crystal; space group; theory; result
Ni9MnGe2; P4/mmm, #123; r2SCAN meta-GGA; "bulk resistivity times mean free path along the axis where the product is largest 16.9 ×10⁻¹⁶ Ω m²; transport spin polarization 52 %"
Zn6AuPd3; P21/m, #11; r2SCAN meta-GGA; bulk resistivity times mean free path along the axis where the product is largest 15.8 ×10⁻¹⁶ Ω m²
CrAgTe4; P2/m, #10; r²SCAN+rVV10; bulk resistivity times mean free path along the axis where the product is largest 182 ×10⁻¹⁶ Ω m²
ZrLi2As2; P-3m1, #164; r2SCAN meta-GGA; bulk resistivity times mean free path along the axis where the product is largest 473 ×10⁻¹⁶ Ω m²
CrTa3B8; P6/mmm, #191; r2SCAN meta-GGA; bulk resistivity times mean free path along the axis where the product is largest 19.7 ×10⁻¹⁶ Ω m²
AlAu5Sr; I-4m2, #119; r2SCAN meta-GGA; bulk resistivity times mean free path along the axis where the product is largest 19.9 ×10⁻¹⁶ Ω m²
MoTi2Ge; P4/mmm, #123; r2SCAN meta-GGA; bulk resistivity times mean free path along the axis where the product is largest 19.0 ×10⁻¹⁶ Ω m²
Au13Pt2; P-1, #2; r2SCAN meta-GGA; bulk resistivity times mean free path along the axis where the product is largest 15.3 ×10⁻¹⁶ Ω m²
La4RhTe3; P2/c; r²SCAN+rVV10; "bulk resistivity times mean free path along the axis where the product is largest 79.2 ×10⁻¹⁶ Ω m²; transport spin polarization 6 %"
Ga2Ir2Y3; Pbcm, #57; r2SCAN meta-GGA; bulk resistivity times mean free path along the axis where the product is largest 44.2 ×10⁻¹⁶ Ω m²
SnCo2Fe4Si; P-4m2, #115; r2SCAN meta-GGA; "bulk resistivity times mean free path along the axis where the product is largest 11.3 ×10⁻¹⁶ Ω m²; transport spin polarization 82 %"
Ni10ScLa; Pmmm, #47; r2SCAN meta-GGA; "bulk resistivity times mean free path along the axis where the product is largest 15.1 ×10⁻¹⁶ Ω m²; transport spin polarization 9 %"
AlNi5Sc12; Immm, #71; r2SCAN meta-GGA; bulk resistivity times mean free path along the axis where the product is largest 37.4 ×10⁻¹⁶ Ω m²
Ga2Au5Ag; Immm, #71; r2SCAN meta-GGA; bulk resistivity times mean free path along the axis where the product is largest 13.3 ×10⁻¹⁶ Ω m²
NiAg2Br6; P21/c, #14; r²SCAN+U+rVV10; bulk resistivity times mean free path along the axis where the product is largest 256 ×10⁻¹⁶ Ω m²
Cu3Au4Ga; Pmma; r2SCAN meta-GGA; bulk resistivity times mean free path along the axis where the product is largest 10.8 ×10⁻¹⁶ Ω m²
AuMo2Ta3; P4/mmm, #123; r2SCAN meta-GGA; bulk resistivity times mean free path along the axis where the product is largest 10.2 ×10⁻¹⁶ Ω m²
AuZn; I41/amd; r2SCAN meta-GGA; bulk resistivity times mean free path along the axis where the product is largest 18.5 ×10⁻¹⁶ Ω m²
Zn3Cu2; Imma, #74; r2SCAN meta-GGA; bulk resistivity times mean free path along the axis where the product is largest 13.4 ×10⁻¹⁶ Ω m²
SnNiTe; Pca21, #29; r2SCAN meta-GGA; bulk resistivity times mean free path along the axis where the product is largest 92.0 ×10⁻¹⁶ Ω m²
YAu2Ga4; Pnma; r2SCAN meta-GGA; bulk resistivity times mean free path along the axis where the product is largest 49.1 ×10⁻¹⁶ Ω m²
V2MnLi3Se6; C2/m, #12; r2SCAN meta-GGA; "bulk resistivity times mean free path along the axis where the product is largest 75.0 ×10⁻¹⁶ Ω m²; transport spin polarization 100 %"
CaMo6Se4S4; P1; r2SCAN meta-GGA; bulk resistivity times mean free path along the axis where the product is largest 221 ×10⁻¹⁶ Ω m²
Ta4BC2; Cmcm, #63; r2SCAN meta-GGA; bulk resistivity times mean free path along the axis where the product is largest 24.0 ×10⁻¹⁶ Ω m²
SrCa2Cu2Si2; R-3m; r2SCAN meta-GGA; "bulk resistivity times mean free path along the axis where the product is largest 74.4 ×10⁻¹⁶ Ω m²; transport spin polarization 27 %"
Ru2La2Si; C2/c, #15; r2SCAN meta-GGA; bulk resistivity times mean free path along the axis where the product is largest 37.0 ×10⁻¹⁶ Ω m²
Ir6Nb3Zr; P21/m, #11; r2SCAN meta-GGA; bulk resistivity times mean free path along the axis where the product is largest 24.5 ×10⁻¹⁶ Ω m²
La2Ca3Sb3O14; C2/m, #12; r2SCAN meta-GGA; "bulk resistivity times mean free path along the axis where the product is largest 608 ×10⁻¹⁶ Ω m²; transport spin polarization -100 %"
Sr2CaGaO; P4/mmm; r²SCAN+rVV10; bulk resistivity times mean free path along the axis where the product is largest 43.9 ×10⁻¹⁶ Ω m²
La2Pt8B; Amm2; r2SCAN meta-GGA; bulk resistivity times mean free path along the axis where the product is largest 41.6 ×10⁻¹⁶ Ω m²
V4C3; R-3m, #166; r2SCAN meta-GGA; bulk resistivity times mean free path along the axis where the product is largest 24.2 ×10⁻¹⁶ Ω m²
HgAsP; P-1; r²SCAN+rVV10; bulk resistivity times mean free path along the axis where the product is largest 30.9 ×10⁻¹⁶ Ω m²